Crystal & Space group & System & Method & Remark & Result \\
\hline
Fe2Ni & Immm & - & r2SCAN & - & reflectance at 450 nm 56 %; reflectance at 550 nm 59 %; reflectance at 633 nm 57 %; reflectance at 650 nm 57 % \\
trigonal strontium manganese iridium oxide (Sr$_{3}$Mn$_{2}$IrO$_{9}$) & P$\bar{3}$m1, trigonal & - & r2SCAN+U & - & fractional change in magnetic moment per fractional change in volume 1.19; bulk modulus B 134 GPa \\
cubic cesium magnesium bromide (Cs$_{6}$MgBr$_{8}$) & Fm$\bar{3}$m, cubic & - & r2SCAN+rVV10 & - & valence-band separation E$_{v1}$ − E$_{v2}$ 0.00 eV \\
melt-quenched amorphous Al$_{2}$O$_{3}$–HfO$_{2}$ (37 mol% Al$_{2}$O$_{3}$, 63 mol% HfO$_{2}$) & - & - & r2SCAN & a learned potential made the glass & ε$_{s}$ 13.756 \\
Re3Se2Te4 & P-6m2 & - & LDA & - & calculated energy gap 0.00 eV \\
trigonal rubidium thallium manganese bromide (Rb$_{3}$TlMn$_{2}$Br$_{9}$) & P$\bar{3}$m1, trigonal & - & r2SCAN+U+rVV10 & - & density of states at the Fermi level 0.15 per eV per atom \\
tetragonal strontium iron palladium phosphide (SrFePdP) & P4/nmm, tetragonal & - & r2SCAN & - & Sr 4d PDOS at E$_{F}$ (states/eV/Sr atom) 0.25; Fe 3d PDOS at E$_{F}$ (states/eV/Fe atom) 0.55; Pd 4d PDOS at E$_{F}$ (states/eV/Pd atom) 0.22; P 3p PDOS at E$_{F}$ (states/eV/P atom) 0.069 \\
melt-quenched amorphous HfO$_{2}$–Sc$_{2}$O$_{3}$–La$_{2}$O$_{3}$ (65.8 mol% HfO$_{2}$, 23.5 mol% Sc$_{2}$O$_{3}$, 10.7 mol% La$_{2}$O$_{3}$) & - & - & r2SCAN+rVV10 & a learned potential made the glass; this method failed its lab check; its conductivities tend to be low & harmonic (Allen-Feldman) thermal conductivity at 600 K 0.954 W/mK \\
phenakite (Be$_{2}$SiO$_{4}$) & - & temperature: 300 & r2SCAN & - & lattice thermal conductivity along [001] at 300 K obtained by solving the BTE with r2SCAN force constants 80.79 W/mK \\
hexagonal BaGa(BO$_{3}$)F$_{2}$ & P6$_{3}$/m, hexagonal & calculated at 300 K & r2SCAN & - & median mean free path of heat-carrying phonons 16 nm; median velocity of the phonons responsible for heat conduction 2.5 km/s; median relaxation time τ of the heat carriers 5.7 ps \\
triclinic strontium bismuth chromium oxide (SrBiCr$_{2}$O$_{6}$) & P1, triclinic & - & r2SCAN+U & - & K$_{0}$ 143 GPa \\
hexagonal SrCu$_{2}$Sn intermetallic & P6$_{3}$/mmc, hexagonal & (11$\bar{2}$0) face, thickness t = 8.8 Å & LDA & doubtful: it includes the strain energy of another functional's geometry & specific surface energy 1.03 J m⁻² \\
monoclinic cesium silver gold selenide (CsAgAu$_{2}$Se$_{2}$) & C2/m, monoclinic & - & r2SCAN+rVV10 & - & formation energy -0.49 eV per atom \\
β-Ba(OH)$_{2}$ & - & - & r2SCAN & - & ratio of bulk modulus to shear modulus 2.19; P-wave velocity V$_{P}$ 4.09 km/s; shear sound velocity 2.18 km/s; average sound velocity 2.44 km/s; Debye characteristic temperature 313 K; minimum phonon thermal conductivity 0.88 W/mK \\
In2Si2O7 & C2/m & In on Si's site, in the growth that favours it most & r2SCAN with HSE06 band edges & - & defect formation enthalpy with the Fermi energy at midgap 3.15 eV \\
monoclinic SrZnSn$_{2}$ intermetallic & P2$_{1}$/m, monoclinic & (010) face, thickness t = 6.8 Å & r2SCAN & - & density of states N(E) averaged over approximately E$_{F}$ ± 0.2 eV 0.561 states/eV per atom \\
Hf2AlC MAX phase & P63/mmc & on the lattice of Hf2GaC & r2SCAN & - & min. optical phonon freq. at Γ (imag. as negative) 58.87 cm^-1 \\
tetragonal lutetium iron silicide (LuFe$_{2}$Si$_{2}$) & I4/mmm, tetragonal & - & r2SCAN & - & net magnetization 0.99 μB per atom \\
monoclinic zirconium tin platinum telluride (ZrSnPtTe$_{6}$) & Cm, monoclinic & - & HSE06 & - & calculated energy gap 0.59 eV \\
amorphous Si56Al30P14 oxide & - & - & r2SCAN & a learned potential made the glass & ε$_{s}$ 4.414 \\
orthorhombic Ag$_{2}$CdGeS$_{4}$ & Pna2$_{1}$, orthorhombic & - & r2SCAN with spin–orbit coupling & - & ratio of electrical conductivity to relaxation time at 900 K without doping 0.0027 ×10¹⁸ per Ω m s \\
CrNi5Zn4 & P4/mmm & - & r2SCAN & - & Cr 3d PDOS at E$_{F}$ (states/eV/Cr atom) 1.02; Ni 3d PDOS at E$_{F}$ (states/eV/Ni atom) 0.53; Zn 3d PDOS at E$_{F}$ (states/eV/Zn atom) 0.009 \\
bixbyite In$_{2}$O$_{3}$ & - & oxygen diffusion via vacancies, q=+2 & RPA+ on r2SCAN's orbitals & not checked against measurements & activation barrier for one jump of 2.96 Å (third-shortest jump length) 0.50 eV \\
Pt3In2 & P63/mmc & (10-10) surface, ending in half a plane of In over 4 Pt & r2SCAN & - & out-of-plane displacement of outer indium atoms (positive away from the slab centre) -0.09 Å \\